First-principles data

r²SCAN predicts that Sr3ZnO4 (No. 65) has a cell volume (Z = 2) of 248.8 Å³.

r²SCAN+rVV10 gives BiGaTiS5 (No. 19) a unit cell volume of 695.0 Å³, a number of formula units Z of 4 and a volume per atom of 21.72 Å³.

r²SCAN+rVV10 gives SnBS3 (No. 14) a unit-cell volume (20 atoms) of 419.0 Å³.

vdW-DF2 predicts that fluorite TiO2 has a unit-cell volume of 118.4 Å³, a number of atoms in the cell of 12 and a volume per atom of 9.869 Å³.

r²SCAN gives BaCaCu8P4 (C2/m) a unit cell volume (28 atoms) of 458.1 Å³.

r²SCAN gives Ga2Al3Ge10P5 (No. 25) a volume of the conventional unit cell of 432.6 Å³ and a number of formula units Z of 1.

r²SCAN+D4 predicts that Zn2CdSe3 (No. 36) has a unit cell volume (24 atoms) of 583.7 Å³.

r²SCAN predicts that TaCr3Al2C2 (No. 156) has a unit cell volume of 94.50 Å³ and a number of formula units Z of 1.